La2Lu2PSbBi2 (#10) / PET-OMAD-S (machine-learned potential) / volume of the conventional unit cell: 240.9 Å³ / number of formula units Z: 1
BiTiO3 (bismuth titanium oxide) (#160) / PBEsol / volume of the conventional unit cell (hexagonal axes): 185.2 Å³ / number of formula units Z: 3
BaY2O2 (I4/mmm) / r²SCAN+rVV10 / volume of the conventional unit cell: 287.5 Å³ / number of atoms in the cell: 10
In2CrAlO6 (R3) / SevenNet-l3i5 (machine-learned potential) / volume of the conventional unit cell (hexagonal axes, Z = 3): 331.6 Å³
PdSe2Br2Cl4 (P-1) / r²SCAN+D3(BJ) / volume of the conventional unit cell: 254.4 Å³ / number of atoms in the cell: 9
LiMgPdSn-type CrFeCoGa / PET-OMat-S (machine-learned potential) / volume of the conventional unit cell (Z = 4): 198.2 Å³ / volume per atom: 12.39 Å³
TiWN2 (titanium tungsten nitride) (#187) / r2SCAN / volume of the conventional unit cell: 39.60 Å³ / number of atoms in the cell: 4
AgPb2As3 (Cc) / PET-OMat-S (machine-learned potential) / volume of the conventional unit cell: 742.8 Å³ / number of atoms in the cell: 24 / volume per atom: 30.95 Å³
KFeSe2 (potassium iron selenide) (#14) / r2SCAN / volume of the conventional unit cell: 454.9 Å³ / number of atoms in the cell: 16 / volume per atom: 28.43 Å³
YCuOTe (#129) / r2SCAN / volume of the conventional unit cell (Z = 2): 148.9 Å³ / volume per atom: 18.61 Å³
8H-SiC (P63mc) / r2SCAN / volume of the conventional unit cell (16 atoms): 165.3 Å³ / volume per atom: 10.33 Å³
TaW4 intermetallic (#69) / EAM (force field) / volume of the conventional unit cell (20 atoms): 324.1 Å³
Nb2Mo3Si (niobium molybdenum silicide) (#65) / vdW-DF3-opt1 / volume of the conventional unit cell: 187.5 Å³ / number of formula units Z: 2
SiSe (silicon monoselenide) (#138) / r²SCAN+rVV10 / volume of the conventional unit cell: 851.5 Å³ / number of formula units Z: 16
NiCu2Al3 (P4/mmm) / EAM (force field) (remark: doubtful: it relaxed to a cell whose proportions differ from the given one's by over 8%) / volume of the conventional unit cell (Z = 1): 86.96 Å³
Cd3In2O6 (cadmium indium oxide) (#160) / MACE-MPA-0 (machine-learned potential) / volume of the conventional unit cell (hexagonal axes): 515.5 Å³ / number of atoms in the cell: 33 / volume per atom: 15.62 Å³